First-principles data

crystal & symmetry & theory & result \\
\hline
orthorhombic V2WCr3 & No. 65 & r²SCAN & partial DOS of V 3d states at E_F per eV and V atom 0.82; partial DOS of W 5d states at E_F per eV and W atom 0.36; partial DOS of Cr 3d states at E_F per eV and Cr atom 0.57 \\
hexagonal Au2InBi2 & No. 194 & r2SCAN+rVV10 & partial DOS of Au 5d states at E_F per eV and Au atom 0.10; partial DOS of In 5s states at E_F per eV and In atom 0.14; partial DOS of In 5p states at E_F per eV and In atom 0.33; partial DOS of Bi 6s states at E_F per eV and Bi atom 0.045; partial DOS of Bi 6p states at E_F per eV and Bi atom 0.46 \\